Simulation summary

r2SCAN+rVV10 with HSE06 band edges gives Ca vacancy in Ca2SiSe4 [Pnma] (site 4c at 0.23 0.25 0.48, in the growth that favours it most) a formation energy with Fermi level at valence band top (charge +2) of 1.17 eV, a formation energy with Fermi level at valence band top (charge 0) of 2.35 eV, a formation energy with Fermi level at valence band top (charge -1) of 2.73 eV and a formation energy with Fermi level at valence band top (charge -2) of 4.22 eV. r2SCAN with HSE06 band edges gives Fe on Zn's site in Sr2ZnWO6 [P21/c] (in the growth that favours it most) (remark: further charges may be stable; The perfect crystal gains by a distortion that a defect or a carrier set off in another calculation, so it is probably unstable at 0 K, and these numbers are for the undistorted form) a formation energy with Fermi level at valence band top (charge +3) of -5.61 eV, a formation energy with Fermi level at valence band top (charge +2) of -4.41 eV, a formation energy with Fermi level at valence band top (charge +1) of -3.04 eV, a formation energy with Fermi level at valence band top (charge 0) of 0.08 eV, a formation energy with Fermi level at valence band top (charge -1) of 4.02 eV and a formation energy with Fermi level at valence band top (charge -2) of 8.21 eV. r2SCAN with HSE06 band edges predicts that a vacant I site in Li2(OH)I [Pnma] (in the growth environment that most promotes this defect) has a formation energy with Fermi level at valence band top (charge +1) of -1.24 eV, a formation energy with Fermi level at valence band top (charge 0) of 2.66 eV and a formation energy with Fermi level at valence band top (charge -1) of 7.68 eV. r2SCAN with HSE06 band edges gives Li replacing Sr in SrLaGaO4 [I4mm] (in the growth environment that most promotes this defect) a formation energy with Fermi level at valence band top (charge +1) of 2.13 eV, a formation energy with Fermi level at valence band top (charge 0) of 2.39 eV and a formation energy with Fermi level at valence band top (charge -1) of 3.48 eV. r2SCAN with HSE06 band edges predicts that Fe on Mg's site in Mg2HgS3 [Fdd2] (site 8a at 0 0 0, in the growth that favours it most) has a formation energy with Fermi level at valence band top (charge +2) of -1.18 eV, a formation energy with Fermi level at valence band top (charge +1) of -1.28 eV, a formation energy with Fermi level at valence band top (charge 0) of 0.26 eV and a formation energy with Fermi level at valence band top (charge -1) of 3.20 eV. r2SCAN with HSE06 band edges gives Zr replacing Sc in BiScO3 [R3c] (in the growth environment that most promotes this defect) (remark: further charges may be stable) a formation energy with Fermi level at valence band top (charge +1) of -2.21 eV and a formation energy with Fermi level at valence band top (charge -1) of 4.96 eV. r2SCAN+rVV10 with HSE06 band edges predicts that K replacing Ba in BaAgScSe3 [P21/m] (in the growth environment that most promotes this defect) has a formation energy with Fermi level at valence band top (charge 0) of 0.43 eV and a formation energy with Fermi level at valence band top (charge -1) of 0.46 eV. r2SCAN with HSE06 band edges predicts that an Ag self-interstitial in Ag3BiO3 [I41] (atomic chemical potentials pinned by the products of host decomposition) (remark: further charges may be stable) has a formation energy with Fermi level at valence band top (charge +1) of 0.10 eV and a formation energy with Fermi level at valence band top (charge 0) of 2.44 eV.